Sr2Pt (space group P-62m, hexagonal) by r2SCAN -> unscreened Drude plasma energy 1.65 eV, lowest principal unscreened plasma frequency 1.59 eV, lowest plasmon excitation energy 7.47 eV, plasmonic quality factor −ε1/ε2 at 633 nm 0.63, solar-weighted absorptance of an optically thick sample 45 %, fraction of daylight transmitted by a 10-nm-thick film 49 %
Y4Mg3Co2 (space group P2/m) by r2SCAN -> mean atomic volume 24.3 Å³ per atom
BaAg2ZnF8 (space group P-1, triclinic), evaluated at temperature T = 300 K by r2SCAN -> κph 1.9 W/(m K), κ_lat without phonon-isotope scattering 1.9 W/(m K), lattice thermal conductivity including grain-boundary scattering (100 nm grains) 1.6 W/(m K), lattice thermal diffusivity 0.77 mm²/s, isochoric heat capacity per unit volume 2.43 MJ/(m³ K), anharmonic linewidth/frequency (heat-capacity-weighted, %) 5.9
NdBi2O4I (space group P4/mmm), Zr on Nd's site, in the growth that favours it most by r²SCAN with HSE06 band edges (remark: further charges may be stable) -> midgap formation energy -0.07 eV
Ba4Fe2S4I5 (space group I4/m, tetragonal) by r²SCAN+rVV10 -> avg. on-site spring constant k of Ba 52 N/m, avg. on-site spring constant k of Fe 204 N/m, avg. on-site spring constant k of S 122 N/m, avg. on-site spring constant k of I 36 N/m
Tl2Ge2O7 (space group P41212), (201) surface by r2SCAN -> surface energy γ 0.92 J/m2
Sc3NCl3 (space group I4132, cubic), wavelength: 1000, thickness: 10 by r2SCAN -> minimum principal-axis plasma energy ħω_p,min 2.08 eV, second-largest principal plasma energy ħω_p as a fraction of the largest 1, optical reflectivity at a wavelength of 1000 nm 41 %, plasmonic quality factor −ε1/ε2 at 1000 nm 0.00, L* value 70, red–green coordinate a* 2
VPdSi (space group Pnma, orthorhombic) by PBEsol -> B0 185 GPa
lithium metavanadate (space group Cm, monoclinic) by r2SCAN -> lowest q = 0 optical phonon frequency ν_opt (minus sign if imaginary) 37.82 cm^-1, ⟨ε∞⟩ 2.791, long-wavelength refractive index n∞ averaged over polarisation directions 1.671
PtGaO4 (space group I41md, tetragonal), evaluated at temperature T = 300 K by r2SCAN -> median mean free path of heat-carrying phonons 73 nm, median phonon group velocity (heat-carrying modes) 3.3 km/s, median τph (heat carriers) 18 ps
Hf6HgBi2 (space group P-62m, hexagonal) by PBEsol -> lowest q = 0 optical phonon frequency ν_opt (minus sign if imaginary) 63.79 cm^-1
Ca2Zr3O8 (space group C2/m), temperature: 300, mass of: Ca, mass: 87.6 by Boltzmann equation in r²SCAN, with Ca's mass set to 87.6 -> coherence fraction κC/(κP + κC) at room temperature from r2SCAN BTE calculations with one element's mass modified 5.91 %, 4-phonon to total scattering rate ratio τ_4ph⁻¹/τ_tot⁻¹ for heat-carrying modes with one element's mass rescaled (phonon BTE, r2SCAN, 300 K) 4.3 %, phonon MFP at 50% κL accumulation at room temperature from the r2SCAN BTE with the atomic mass of one element modified 49.0 nm, κL along a at room temperature (BTE, r2SCAN, one element's mass modified) 4.94 W/(m K), κL along b at room temperature (r2SCAN, phonon BTE, modified mass for one element) 6.16 W/(m K), r²SCAN Boltzmann transport lattice thermal conductivity κ_lat along c at room temperature with an artificial mass for one element 6.80 W/(m K)
Au6Al (space group R-3), at 20 GPa by r2SCAN -> mean atomic volume 15.6 Å³ per atom
Nb3Sn(100) on top of La3TaO7(100) by r²SCAN+rVV10 (remark: this method failed a lab check: work of separation) -> work of separation 1.92 J/m2
boron triiodide (space group P63/m, hexagonal), (0001) facet by r²SCAN+rVV10 -> surface energy γ 0.10 J/m2
K2LiVF6 (space group Fm-3m, cubic) by HSE06 -> maximum absolute site-projected moment within V spheres 1.54 Bohr magnetons
LaPd3Au2 (space group P6/mmm) by r2SCAN -> B0 134 GPa
a-Hf0.54Sr0.46O1.54 by r²SCAN+rVV10 (remark: a learned potential made the glass) -> density (d) 6.856 g/cc, Young modulus 86.098 GPa, average cation coordination 6.073, average bond length 2.310 Å, formation energy per atom (E_form) -3.531 eV atom⁻¹
SbP3O9 (space group Cc) by r2SCAN -> mh* along b 6.8 m_e, hole eff. mass (18° from [101]) 12 m_e, hole eff. mass (3° from [10−1]) 15 m_e
CaY3S4 (space group I4/mmm, tetragonal) by r2SCAN -> unscreened Drude plasma energy 5.28 eV, lowest principal unscreened plasma frequency 3.59 eV, lowest plasmon excitation energy 2.61 eV, width of the transparent window on the high-energy side of the plasmon 1.35 eV, plasmonic quality factor −ε1/ε2 at 633 nm 4.0, solar-weighted absorptance of an optically thick sample 27 %
La5Te5S2 (space group C2/m, monoclinic) by r²SCAN+rVV10 -> N(EF) with SOC 0.18 per eV per atom
NaDySe2 (space group R-3m), Dy vacancy, in the growth that favours it most by r²SCAN+rVV10 with HSE06 band edges (remark: further charges may be stable) -> midgap formation energy 1.56 eV
Pt4AgAu4 (space group I4/mmm, tetragonal) by r2SCAN -> interband contribution to ε2 at 0.5 eV 69, interband contribution to ε2 at 0.75 eV 41, interband contribution to ε2 at 1 eV 38, interband contribution to ε2 at 1.25 eV 30, interband contribution to ε2 at 1.5 eV 25, interband contribution to ε2 at 2 eV 18
AcHIBr (space group R3m) by r²SCAN+rVV10 -> mean atomic volume 30.2 Å³ per atom